First-principles data

PBE+D3(BJ) run on CuAu-ordered GaAlAs2 (space group P-4m2) finished: unit cell volume = 91.87 Å³, number of formula units Z = 1, volume per atom = 22.97 Å³
MACE-MPA-0 (machine-learned potential) run on trigonal Cd2BiPTe6 (space group P31m) finished: conventional cell volume (10 atoms) = 320.3 Å³
PBE+U run on orthorhombic Pb3SnTi2O9 (space group Cmm2) finished: unit-cell volume = 412.3 Å³, number of formula units Z = 2
PET-OMat-S (machine-learned potential) run on hexagonal ScIn2GaO6 (space group P-6m2) finished: unit-cell volume = 126.3 Å³, number of atoms in the cell = 10, volume per atom = 12.63 Å³
r²SCAN run on rhombohedral Zn4SnS5 (space group R-3m) finished: cell volume (hexagonal axes) = 529.9 Å³, number of formula units Z = 3
GGA-PBE run on La2FeAlO6 (space group P4/mmm) finished: cell volume (10 atoms) = 112.4 Å³, volume per atom = 11.24 Å³
r2SCAN+rVV10 run on monoclinic Cd3SbBr2Cl (space group Pm) finished: unit cell volume = 233.5 Å³, number of atoms in the cell = 7
HSE run on orthorhombic RbBeF3 (space group P212121) finished: volume of the conventional unit cell (Z = 4) = 339.1 Å³
r²SCAN run on rock-salt SrO (space group Fm-3m) finished: unit cell volume (Z = 4) = 137.4 Å³
r²SCAN run on Mn2RuP2 (space group P42/nmc) finished: conventional cell volume = 133.4 Å³, number of atoms in the cell = 10
PET-OMat-S (machine-learned potential) run on Ta4GeSi (space group I422) finished: cell volume V = 198.8 Å³, number of atoms in the cell = 12
GGA-PBEsol run on YSc2InP (space group P4/mmm) finished: cell volume = 122.0 Å³, number of formula units Z = 1, volume per atom = 24.40 Å³